[DFT-LDA] NiCuIn4 intermetallic (#123): average volume per atom = 19.1 Å3/atom
[r²SCAN] Sc2Mg3Co3 intermetallic (#166): average volume per atom = 16.9 Å3/atom
[r²SCAN] Tl3ErSe3 (thallium erbium selenide) (#148): average volume per atom = 32.2 Å3/atom
[r2SCAN+rVV10] La0.5Y0.5AgSb2 (#129), random solid solution: average volume per atom = 25.3 Å3/atom
[PET-OMat-S (machine-learned potential)] KLiWO4 (potassium lithium tungsten oxide) (#82): average volume per atom = 20.1 Å3/atom
[r2SCAN+rVV10] O4 Sn1 Te1 (#4): average volume per atom = 13.3 Å3/atom
[r²SCAN] RbKMo2N4 (rubidium potassium molybdenum nitride) (#82): average volume per atom = 18.6 Å3/atom
[HSE06+D3(BJ)] B2 Ga1 N2 P1 (#156): average volume per atom = 10.4 Å3/atom
[r²SCAN] Ba1 Ge1 O2 (#2): average volume per atom = 18.5 Å3/atom
[r²SCAN] Cs3AgTe (cesium silver telluride) (#176): average volume per atom = 49.2 Å3/atom
[GGA-PBEsol] B1 Hf2 Ni2 Rh3 Ti1 (#38): average volume per atom = 13.4 Å3/atom
[GGA-PBEsol] Zr5SnSi2 (I4/mcm): average volume per atom = 19.8 Å3/atom
[GGA-PBEsol] As2 Ba1 Hf1 O8 (#164): average volume per atom = 16.1 Å3/atom
[N12] Al3 As1 Ga1 N3 (#156): average volume per atom = 12.6 Å3/atom
[GGA-PBEsol] TaVN2 (tantalum vanadium nitride) (#25): average volume per atom = 9.6 Å3/atom
[r2SCAN+rVV10] Pb2CdS3 (lead cadmium sulfide) (#164): average volume per atom = 24.0 Å3/atom